Computed values

* MoO3 in R-3: r2SCAN volume of the conventional unit cell (hexagonal axes, Z = 18) 1130 Å³, volume per atom 15.70 Å³
* alpha-chromium: B3LYP volume of the conventional unit cell (2 atoms) 28.56 Å³
* lithium palladium antimonide LiPd2Sb2 in C2/m, no. 12: r2SCAN volume of the conventional unit cell 195.8 Å³, number of formula units Z 2
* SnGe2SeTe2 in Cm: r2SCAN volume of the conventional unit cell (Z = 2) 339.4 Å³
* Au5In intermetallic in P-62m, no. 189: SevenNet-0 (machine-learned potential) (remark: doubtful: it relaxed to a cell whose proportions differ from the given one's by over 8%) volume of the conventional unit cell (6 atoms) 113.0 Å³
* hafnium vanadium carbide HfV2C2 in R-3m, no. 166: optB86b-vdW volume of the conventional unit cell (hexagonal axes, Z = 3) 173.4 Å³, volume per atom 11.56 Å³
* Fe2Ni3 intermetallic in C2/m, no. 12: HSE06 volume of the conventional unit cell 115.5 Å³, number of formula units Z 2
* magnesium metasilicate post-perovskite in Cmcm, no. 63: HSE06 volume of the conventional unit cell 161.8 Å³, number of atoms in the cell 20
* indium gallium aluminum selenide In2GaAlSe6 in P-6m2, no. 187: r2SCAN volume of the conventional unit cell 245.9 Å³, number of formula units Z 1
* VSi3C4 in Cm, no. 8: MACE-MPA-0 (machine-learned potential) volume of the conventional unit cell 174.3 Å³, number of atoms in the cell 16
* magnesium copper oxide MgCu4O5 in R-3m, no. 166: MACE-MPA-0 (machine-learned potential) volume of the conventional unit cell (hexagonal axes) 286.6 Å³, number of formula units Z 3
* strontium calcium oxide Sr3CaO4 in Pm-3m, no. 221: r2SCAN+D4 volume of the conventional unit cell 130.4 Å³, number of formula units Z 1
* Sc4InBP6 in P3m1: PET-OMat-S (machine-learned potential) volume of the conventional unit cell (Z = 1) 271.3 Å³
* Zr2Y intermetallic in R-3m, no. 166: PBEsol volume of the conventional unit cell (hexagonal axes, Z = 3) 222.7 Å³, volume per atom 24.74 Å³
* Pt5AgCu3Al3 intermetallic in P2/m, no. 10: EAM (force field) (remark: doubtful: it relaxed to a cell whose proportions differ from the given one's by over 8%) volume of the conventional unit cell 170.0 Å³, number of atoms in the cell 12
* ZrAu2Al intermetallic in Fm-3m, no. 225: PBEsol volume of the conventional unit cell 283.5 Å³, number of atoms in the cell 16
* mercury beryllium sulfide HgBeS2 in I-42d, no. 122: r2SCAN+rVV10 volume of the conventional unit cell (Z = 4) 304.0 Å³
* yttrium scandium nitride YSc4N5 in P-3m1, no. 164: r2SCAN volume of the conventional unit cell 721.2 Å³, number of atoms in the cell 60
* CdCu2 intermetallic in I4/mmm, no. 139: PET-OMat-S (machine-learned potential) volume of the conventional unit cell 88.72 Å³, number of formula units Z 2
* magnesium cobalt oxide Mg17CoO18 in P-3m1, no. 164: r2SCAN+U volume of the conventional unit cell (36 atoms) 335.2 Å³
* C6H2B2F2Se4 in P-1, no. 2: rVV10 volume of the conventional unit cell (16 atoms) 252.8 Å³
* Cs4Si2As3P in Cm, no. 8: r2SCAN volume of the conventional unit cell 709.4 Å³, number of atoms in the cell 20
* PdIrGe in P63/mmc: MACE-MPA-0 (machine-learned potential) volume of the conventional unit cell 87.95 Å³, number of formula units Z 2
* Cs2Na2SiSe4 in Ibam, no. 72: r2SCAN+rVV10 volume of the conventional unit cell 1152 Å³, number of atoms in the cell 36
* Nb2Cu intermetallic in P63/mmc, no. 194: MACE-MPA-0 (machine-learned potential) volume of the conventional unit cell (6 atoms) 97.91 Å³
* rubidium potassium zinc silicide RbKZnSi in Amm2, no. 38: SevenNet-0+D3(BJ) (machine-learned potential) volume of the conventional unit cell (Z = 4) 495.0 Å³, volume per atom 30.94 Å³
* InAl7N2P6 in Pmm2: PET-OMAD-S (machine-learned potential) volume of the conventional unit cell 287.8 Å³, number of atoms in the cell 16
* Cs2Mg2PtTiSb2O12 in P312, no. 149: r2SCAN volume of the conventional unit cell 345.8 Å³, number of atoms in the cell 20
* FeNi2Te4 in C2/m: PET-OMat-S (machine-learned potential) volume of the conventional unit cell 281.9 Å³, number of formula units Z 2, volume per atom 20.14 Å³
* hafnium molybdenum nitride Hf2MoN3 in Immm, no. 71: PET-OMAD-S (machine-learned potential) volume of the conventional unit cell (12 atoms) 130.9 Å³
* BeCdGeO4 in I-4, no. 82: HSE06 volume of the conventional unit cell 169.7 Å³, number of formula units Z 2
* UTiF7 in P21: r2SCAN+U volume of the conventional unit cell (18 atoms) 277.2 Å³